In4AlP4Sb in No. 44 by PET-MAD-S 1.6 (machine-learned potential) → cell volume 523.7 Å³, number of formula units Z 2
CrRu2Ir6 in No. 12 by GGA-PBEsol → cell volume 245.3 Å³, number of atoms in the cell 18